First-principles data

Q: What does r2SCAN meta-GGA give for CoN4NbSr3 (No. 19)?
A: The ρ is 4.91 g cm⁻³, the energy relative to competing phases is 128 meV atom⁻¹ and the cohesion energy is 4.90 eV/atom.

Task: estimate the r2SCAN meta-GGA result for As2CeHoO2Zn2 (No. 99) (remark: 4f levels left out).
Answer: ρ 7.25 g cm⁻³ and net magnetisation (Ho-4f moments not included) 1 μB per formula unit

Q: What does r²SCAN+rVV10 give for amorphous Nb40Hf30La20Ti10 oxide (remark: a learned potential made the glass)?
A: The mass density is 6.22 g cm⁻³.

Task: estimate the r2SCAN meta-GGA result for GaRu4Sc5 (No. 65).
Answer: ρ 6.95 g cm⁻³, energy relative to competing phases 11 meV atom⁻¹, cohesion energy 5.45 eV/atom and D(EF) 0.38 per eV per atom

Q: What does r2SCAN meta-GGA give for HfMn3Rh4 (No. 229)?
A: The ρ is 10.58 g cm⁻³, the energy relative to competing phases is 9 meV atom⁻¹, the cohesion energy is 5.38 eV/atom and the D(EF) is 0.49 per eV per atom.

Q: What does DFT (PBEsol) give for BaSrPt (P4/nmm)?
A: The ρ is 7.075 g cm⁻³, the unit-cell parameter a is 4.980 Å and the Sr-site bond length averaged over the 4 nearest neighbours is 3.112 Å.

Q: What does r2SCAN meta-GGA give for BaMg2S3 (No. 71)?
A: The ρ is 3.37 g cm⁻³, the energy relative to competing phases is 23 meV atom⁻¹ and the cohesion energy is 4.29 eV/atom.

Task: estimate the r²SCAN+rVV10 result for amorphous Ga19Se81 (remark: a learned potential made the glass).
Answer: mass density 4.43 g cm⁻³

Q: What does r2SCAN meta-GGA give for Cr2Si2Sm (No. 123)?
A: The ρ is 5.86 g cm⁻³, the energy relative to competing phases is 43 meV atom⁻¹ and the D(EF) is 0.32 per eV per atom.

Q: What does r2SCAN meta-GGA give for Ga4GeS4 (No. 205)?
A: The ρ is 4.17 g cm⁻³, the energy relative to competing phases is 8 meV atom⁻¹ and the cohesion energy is 3.69 eV/atom.

Q: What does r2SCAN meta-GGA give for Ca7Pd8GeTe8O48 (P3)?
A: The ρ is 5.36 g cm⁻³, the energy relative to competing phases is 43 meV atom⁻¹ and the cohesion energy is 4.29 eV/atom.

Task: estimate the r²SCAN+rVV10 result for Cd4STe3 (No. 160).
Answer: ρ 5.60 g cm⁻³, energy relative to competing phases 37 meV atom⁻¹ and cohesion energy 2.54 eV/atom

Q: What does r2SCAN meta-GGA give for Y2MoSiO8 (I-4) (remark: elastically unstable)?
A: The ρ is 5.12 g cm⁻³.

Q: What does r2SCAN meta-GGA give for CoGa3Sc3 (No. 12)?
A: The ρ is 5.24 g cm⁻³.

Task: estimate the r²SCAN+U result for CrO5PtY (No. 14).
Answer: ρ 7.62 g cm⁻³ and energy relative to competing phases 186 meV atom⁻¹

Q: What does r²SCAN+rVV10 give for half-Heusler BiMnPt?
A: The ρ is 11.88 g cm⁻³, the energy relative to competing phases is 131 meV atom⁻¹, the cohesion energy is 4.42 eV/atom and the D(EF) is 0.29 per eV per atom.

Q: What does r2SCAN meta-GGA give for MnPtSi (No. 216)?
A: The ρ is 9.34 g cm⁻³, the energy relative to competing phases is 117 meV atom⁻¹, the cohesion energy is 5.08 eV/atom and the D(EF) is 0.46 per eV per atom.

Q: What does r²SCAN+U give for titanium trifluoride (TiF3) (No. 15)?
A: The ρ is 3.15 g cm⁻³ and the energy relative to competing phases is -182 meV atom⁻¹.
In the lab, TiF3 (R-3c) shows a density of 3 g/cm³ (powder).

Q: What does r2SCAN meta-GGA give for Ge4Pt4Sr3 (No. 71)?
A: The ρ is 9.21 g cm⁻³.

Task: estimate the r2SCAN meta-GGA result for Fe5V3Zn2 (No. 166).
Answer: ρ 7.38 g cm⁻³, energy relative to competing phases 120 meV atom⁻¹, cohesion energy 4.03 eV/atom and D(EF) 1.02 per eV per atom

Q: What does r2SCAN meta-GGA give for Ba8O72SnTe7W16 (No. 8)?
A: The ρ is 6.65 g cm⁻³, the energy relative to competing phases is 13 meV atom⁻¹ and the cohesion energy is 5.83 eV/atom.

Q: What does r2SCAN meta-GGA give for AlB5Mn4 (No. 63)?
A: The ρ is 5.64 g cm⁻³, the energy relative to competing phases is 20 meV atom⁻¹ and the D(EF) is 0.33 per eV per atom.

Task: estimate the r²SCAN+rVV10 result for melt-quenched amorphous Zr0.53Ta0.31Hf0.16O2.16 (remark: a learned potential made the glass).
Answer: mass density 7.079 g cm⁻³, Young's modulus E 142.749 GPa, cation coordination number (mean) 6.401, bond length averaged over all bonds 2.091 Å and ΔE_form -3.461 eV/atom

Q: What does r2SCAN meta-GGA give for amorphous Fe55B21Co12Mo12 (remark: a learned potential made the glass)?
A: The mass density is 7.863 g cm⁻³, the mean coordination number ⟨r⟩ is 12.13, the bond length averaged over all bonds is 2.500 Å and the ΔE_form is 0.070 eV/atom.

Q: What does r2SCAN meta-GGA give for AlBaLaO6Ti (No. 216)?
A: The ρ is 6.28 g cm⁻³ and the cohesion energy is 6.59 eV/atom.

Task: estimate the r²SCAN+rVV10 result for Os4Se5Te3 (No. 6).
Answer: ρ 10.58 g cm⁻³, energy relative to competing phases 46 meV atom⁻¹ and cohesion energy 4.81 eV/atom

Q: What does r²SCAN+rVV10 give for melt-quenched amorphous Sn0.8In0.14Si0.06O1.93 (remark: a learned potential made the glass)?
A: The mass density is 6.30 g cm⁻³.

Task: estimate the r²SCAN+rVV10 result for CdO4Sr3 (No. 221).
Answer: ρ 5.72 g cm⁻³, energy relative to competing phases 40 meV atom⁻¹ and cohesion energy 4.89 eV/atom

Q: What does r2SCAN meta-GGA give for Mg2Nb3W5 (No. 11)?
A: The ρ is 11.95 g cm⁻³, the energy relative to competing phases is 51 meV atom⁻¹, the cohesion energy is 6.25 eV/atom and the D(EF) is 0.46 per eV per atom.

Q: What does r2SCAN meta-GGA give for Al5CoPt2 (No. 139)?
A: The ρ is 8.594 g cm⁻³, the average nearest-neighbor distance ⟨dNN⟩ is 2.556 Å, the unit-cell parameter a is 3.870 Å, the unit-cell parameter c is 15.07 Å and the Al-site bond length averaged over the 12 nearest neighbours is 2.711 Å.

Q: What does r2SCAN meta-GGA give for CuGaHf (No. 194)?
A: The ρ is 10.81 g cm⁻³, the energy relative to competing phases is 44 meV atom⁻¹, the cohesion energy is 4.79 eV/atom and the D(EF) is 0.63 per eV per atom.

Q: What does r2SCAN meta-GGA give for NaSm(SeO3)(SeO4) (P21/c)?
A: The ρ is 4.85 g cm⁻³.